{"compound": "eta-Ta2N3", "method": "r²SCAN + spin-orbit coupling", "remark": "The undoped crystal's own electrons and holes change the coefficient by 10 μV/K or more up to 10²¹ per cm³ at 300 K, up to 10²¹ at 600 K and up to 10²¹ at 900 K, and the second set's often at heavier doping and lower temperature too. Those values hang on the overlap, and on giving electrons and holes the same relaxation time. r2SCAN can close a real gap. HSE06 gives these bands no gap", "intrinsic a-axis conductivity per unit relaxation time (σa/τ) at T = 300 K [×10¹⁸ per Ω m s]": 110, "intrinsic a-axis conductivity per unit relaxation time (σa/τ) at T = 600 K [×10¹⁸ per Ω m s]": 110, "intrinsic a-axis conductivity per unit relaxation time (σa/τ) at T = 900 K [×10¹⁸ per Ω m s]": 110, "intrinsic b-axis conductivity per unit relaxation time (σb/τ) at T = 300 K [×10¹⁸ per Ω m s]": 230, "intrinsic b-axis conductivity per unit relaxation time (σb/τ) at T = 600 K [×10¹⁸ per Ω m s]": 220, "intrinsic b-axis conductivity per unit relaxation time (σb/τ) at T = 900 K [×10¹⁸ per Ω m s]": 220}
{"compound": "amorphous Ge–Sb–Se–S (12 at.% Ge, 22 at.% Sb, 13 at.% Se and 53 at.% S)", "method": "r²SCAN+rVV10", "remark": "a learned potential made the glass", "density ρ [g/cc]": 3.703, "Young's modulus E [GPa]": 17.719, "average coordination number": 2.537, "mean nearest-neighbour bond distance [angstrom]": 2.401, "formation energy E_f [eV/atom]": -0.198}
{"compound": "Zn3AlPS3", "space_group": "No. 38", "system": "temperature: 300", "method": "r2SCAN", "LTC in the direction of easiest heat flow at 300 K from the phonon Boltzmann equation at the r2SCAN level [W/m·K]": 18.42, "average LTC at 300 K excluding isotope scattering, from r2SCAN Boltzmann transport calculations [W/m·K]": 17.30, "fractional four-phonon contribution to the inverse lifetime of heat-carrying phonons at 300 K from Boltzmann transport theory at the r2SCAN level [%]": 9.9, "phonon mean free path at 50% cumulative lattice thermal conductivity at 300 K (BTE, r2SCAN) [nm]": 298.8, "lattice contribution to the thermal conductivity along a at 300 K (Boltzmann transport, r2SCAN functional) [W/m·K]": 18.42, "phonon thermal conductivity along b at 300 K from r²SCAN Boltzmann transport calculations [W/m·K]": 16.13}
{"compound": "Cu2CdGeSe4", "space_group": "No. 7", "method": "r2SCAN", "shortest Cu–Se bond length [angstrom]": 2.40, "shortest Ge–Se bond length [angstrom]": 2.40, "shortest Cd–Se bond length [angstrom]": 2.64}
{"compound": "Ca2PtSi2", "space_group": "No. 127", "method": "r2SCAN", "worst-axis resistivity scaling figure of merit ρ0 × λ [×10⁻¹⁶ Ω m²]": 57.2}
{"compound": "LiOH·H2O", "space_group": "No. 46", "method": "r²SCAN+D4", "magnetic moment [μ_B/atom]": 0.00}
{"compound": "interface of Ga0.625In0.375As with In0.75Ga0.25As0.125P0.875, pseudomorphic on Ga0.625In0.375As(001)", "method": "HSE06 + spin-orbit coupling", "band offset CBM(second layer) − CBM(first layer) [eV]": 0.262, "band offset VBM(first layer) − VBM(second layer) [eV]": 0.365, "calculated energy gap of the first layer [eV]": 0.743, "calculated energy gap of the second layer [eV]": 1.37}
{"compound": "Ba3PdSn3", "space_group": "C2/m", "method": "r2SCAN", "average Bader volume per Ba atom [Å^3]": 31.4, "average Bader volume per Pd atom [Å^3]": 28.7, "average Bader volume per Sn atom [Å^3]": 40.8}